Computed values

Calculations on Al5N2P3 (R3m, no. 160) with DFT-PBEsol yield a lowest zone-centre optic mode frequency (negative when imaginary) of 69.43 1/cm.
With SevenNet-0 (machine-learned potential), we obtain for MgRuO4 (Pnc2, no. 30) (+0.8% biaxial strain in the (001) plane) a lowest zone-centre optic mode frequency (negative when imaginary) of 124.0 1/cm.
Calculations on FeCu2Ga4 (I4/mmm) with PET-OMat-S (machine-learned potential) yield a lowest zone-centre optic mode frequency (negative when imaginary) of 62.31 1/cm.
Calculations on K2NaVO8 (I-42m) with DFT-PBEsol yield a lowest zone-centre optic mode frequency (negative when imaginary) of 44.51 1/cm.
Calculations on CuBiTe (Pmn2_1, no. 31) with DFT (r2SCAN) yield a lowest zone-centre optic mode frequency (negative when imaginary) of 46.06 1/cm.
With DFT (LDA), we obtain for In2Bi2Se5 (P-3m1, no. 164) a lowest zone-centre optic mode frequency (negative when imaginary) of 31.58 1/cm.
Calculations on 4H-Ge (-2.4% uniaxial strain along [11-20], other dimensions held) with DFT (LDA) yield a lowest zone-centre optic mode frequency (negative when imaginary) of 46.22 1/cm.
Calculations on SnNbAsO6 (P312, no. 149) with MACE-MPA-0 (machine-learned potential) yield a lowest zone-centre optic mode frequency (negative when imaginary) of -161.7 1/cm.
Calculations on oxide argyrodite Li6PO5Br (on the lattice of Li6PO5Cl) with r2SCAN+D4 yield a lowest zone-centre optic mode frequency (negative when imaginary) of 76.79 1/cm, a mean clamped-ion dielectric constant of 2.760, a static refractive index n(0) averaged over directions of 1.661 and a refractive index difference ne − no of 0.000.
With hybrid DFT (HSE06), we obtain for Zn2GaAl2 (P-3m1, no. 164) a lowest zone-centre optic mode frequency (negative when imaginary) of 87.25 1/cm.
Calculations on V2CuS4 (Imm2, no. 44) (at 20 GPa) with DFT (r2SCAN) yield a lowest zone-centre optic mode frequency (negative when imaginary) of 52.45 1/cm.
Calculations on orthorhombic LaYO3 (at 6 GPa) with DFT-PBEsol yield a lowest zone-centre optic mode frequency (negative when imaginary) of 68.36 1/cm, a mean clamped-ion dielectric constant of 4.690 and a static refractive index n(0) averaged over directions of 2.166.
With SevenNet-0 (machine-learned potential), we obtain for TiPdCuAu (I-4m2, no. 119) a lowest zone-centre optic mode frequency (negative when imaginary) of 96.11 1/cm.
Calculations on TiRhCuGa (F-43m, no. 216) (+1.2% biaxial strain in the (111) plane) with DFT-PBEsol yield a lowest zone-centre optic mode frequency (negative when imaginary) of 104.8 1/cm.
With DFT (r2SCAN), we obtain for GaAl5P5Sb (P3m1) a lowest zone-centre optic mode frequency (negative when imaginary) of 48.31 1/cm, a mean κ_lat (T = 300 K) of 29.28 W/(m·K), an in-plane (⊥ c) lattice thermal conductivity at 300 K of 37.33 W/(m·K) and an average lattice thermal conductivity of the isotopically pure crystal at 300 K of 29.62 W/(m·K).
With hybrid DFT (HSE06), we obtain for Mo2Ni (I4/mcm, no. 140) a lowest zone-centre optic mode frequency (negative when imaginary) of 134.0 1/cm.
With DFT-PBEsol, we obtain for La2LuSnN (P4/mmm, no. 123) a lowest zone-centre optic mode frequency (negative when imaginary) of 58.13 1/cm.
Calculations on LaNi4Sn (Cmmm, no. 65) with DFT (r2SCAN) yield a lowest zone-centre optic mode frequency (negative when imaginary) of 86.85 1/cm.
Calculations on CuCN (P6mm, no. 183) (on the lattice of AuCN) with optB88-vdW yield a lowest zone-centre optic mode frequency (negative when imaginary) of 225.6 1/cm.
Calculations on CaB2C2 (Pnnm, no. 58) with PET-OMAD-S (machine-learned potential) yield a lowest zone-centre optic mode frequency (negative when imaginary) of 123.5 1/cm.
Calculations on Al5P3O3 (Pmm2, no. 25) with DFT (r2SCAN) yield a lowest zone-centre optic mode frequency (negative when imaginary) of 93.49 1/cm.
With hybrid DFT (HSE06), we obtain for CaZn2Sn (Fm-3m) a lowest zone-centre optic mode frequency (negative when imaginary) of 99.64 1/cm.
With PET-OMat-S (machine-learned potential), we obtain for MgCdHg3S5 (R3m, no. 160) a lowest zone-centre optic mode frequency (negative when imaginary) of 21.28 1/cm, a mean κ_lat (T = 300 K) of 1.750 W/(m·K), an in-plane (⊥ c) lattice thermal conductivity at 300 K of 2.098 W/(m·K), a κL along the c axis at 300 K of 1.055 W/(m·K) and an average lattice thermal conductivity of the isotopically pure crystal at 300 K of 1.771 W/(m·K).
Calculations on In4NAs3 (P3m1, no. 156) (at 1.5 GPa) with MACE-MPA-0 (machine-learned potential) yield a lowest zone-centre optic mode frequency (negative when imaginary) of 29.84 1/cm.
Calculations on stannite BeCu2SnSe4 with PET-OMat-S (machine-learned potential) yield a lowest zone-centre optic mode frequency (negative when imaginary) of 64.87 1/cm.
With DFT-PBEsol, we obtain for VTaNbIr (F-43m, no. 216) (on the lattice of TiTaNbIr) a lowest zone-centre optic mode frequency (negative when imaginary) of 140.0 1/cm.
Calculations on Heusler ZrPd2Al (Fm-3m) (+3% biaxial strain in the (001) plane, other dimensions held) with DFT (r2SCAN) yield a lowest zone-centre optic mode frequency (negative when imaginary) of 37.44 1/cm.
Calculations on Sn5S3Se2 (C2/m) with DFT-PBEsol yield a lowest zone-centre optic mode frequency (negative when imaginary) of 28.03 1/cm.
Calculations on Fr2Ag3I2Br3 (C2/m, no. 12) with DFT-PBEsol yield a lowest zone-centre optic mode frequency (negative when imaginary) of -40.08 1/cm, a mean clamped-ion dielectric constant of 4.234 and a static refractive index n(0) averaged over directions of 2.058.
With DFT-PBEsol, we obtain for Sc4ZrHg (P4/mmm, no. 123) a lowest zone-centre optic mode frequency (negative when imaginary) of 57.24 1/cm.
With DFT (r2SCAN), we obtain for Sc2PBi (P63/mmc) (+1% biaxial strain in the (11-20) plane) a lowest zone-centre optic mode frequency (negative when imaginary) of 56.47 1/cm.
With hybrid DFT (HSE06), we obtain for Al3CoNi (P3m1, no. 156) a lowest zone-centre optic mode frequency (negative when imaginary) of 217.0 1/cm.